DFT results

ScPtGaSi [Cmc21]; r²SCAN; states at Fermi level with spin-orbit coupling 0.26 per eV per atom
Mg3Ir2Si [Fd-3m, #227]; r²SCAN; states at Fermi level with spin-orbit coupling 0.24 per eV per atom; cohesive energy with spin-orbit coupling 4.33 eV/atom
Ba2SrPd4Bi3 [P-4m2]; r2SCAN+rVV10; states at Fermi level with spin-orbit coupling 0.48 per eV per atom
Ca4PdPt [C2/c]; r²SCAN; states at Fermi level with spin-orbit coupling 0.41 per eV per atom
AgIn12Bi3 [P4/mmm, #123]; r²SCAN; states at Fermi level with spin-orbit coupling 0.44 per eV per atom
Ba2Mg4Ge3Bi [P-4m2]; r²SCAN; states at Fermi level with spin-orbit coupling 0.16 per eV per atom
Hf2Ni9Zn [P4/mmm, #123]; r²SCAN; states at Fermi level with spin-orbit coupling 0.42 per eV per atom; cohesive energy with spin-orbit coupling 4.91 eV/atom
Ir3ZnAl2 [P4/mmm]; r²SCAN; states at Fermi level with spin-orbit coupling 0.17 per eV per atom; cohesive energy with spin-orbit coupling 5.43 eV/atom
La2IrAu [P21/m]; r²SCAN; states at Fermi level with spin-orbit coupling 0.65 per eV per atom
Zr3IrZn2 [P-3m1]; r²SCAN; states at Fermi level with spin-orbit coupling 0.62 per eV per atom; cohesive energy with spin-orbit coupling 4.83 eV/atom
SrAu5Al2 [Immm, #71]; r²SCAN; states at Fermi level with spin-orbit coupling 0.35 per eV per atom
FeIr2 [I4/mmm, #139]; r²SCAN; states at Fermi level with spin-orbit coupling 0.81 per eV per atom; cohesive energy with spin-orbit coupling 5.87 eV/atom
ScIrGa5 [P4/mmm, #123]; r²SCAN; states at Fermi level with spin-orbit coupling 0.29 per eV per atom
LaIrPdSb2 [P4/nmm, #129]; r²SCAN; states at Fermi level with spin-orbit coupling 0.38 per eV per atom
HfCuAl [P-62m]; r²SCAN; states at Fermi level with spin-orbit coupling 0.28 per eV per atom; cohesive energy with spin-orbit coupling 4.94 eV/atom
HfNi4Pd [F-43m]; r²SCAN; states at Fermi level with spin-orbit coupling 0.81 per eV per atom
LaMgPt4Al2 [R-3m, #166]; r²SCAN; states at Fermi level with spin-orbit coupling 0.37 per eV per atom; cohesive energy with spin-orbit coupling 5.23 eV/atom
BaAu2Bi4 [P42/mnm, #136]; r2SCAN+rVV10; states at Fermi level with spin-orbit coupling 0.44 per eV per atom
Th2CoNi [P21/m, #11]; r²SCAN; states at Fermi level with spin-orbit coupling 0.65 per eV per atom
MgAg3Sn2 [Cmcm]; r²SCAN; states at Fermi level with spin-orbit coupling 0.32 per eV per atom
In6GaSn [P-1, #2]; r²SCAN; states at Fermi level with spin-orbit coupling 0.42 per eV per atom
PdPtBi6 [C2/m, #12]; r2SCAN+rVV10; states at Fermi level with spin-orbit coupling 0.57 per eV per atom
PtCu4Au2 [I4/mmm, #139]; r²SCAN; states at Fermi level with spin-orbit coupling 0.33 per eV per atom
Ta2GaAl [Cmcm, #63]; r²SCAN; states at Fermi level with spin-orbit coupling 0.39 per eV per atom